DFT results

We ran DFT (r2SCAN) on Sr2Al2SiO7 in P-421m and found that its misfit strain for the best symmetry-preserving match to Si(001) is 0.7 %, its minimum matching area on Si(001) within 2% lattice mismatch is 59 Å², its epitaxial strain on Si(001) (best simple symmetry-preserving lattice match) is 0.7 % and its misfit strain for the best simple lattice match to Si(001) is 0.7 %.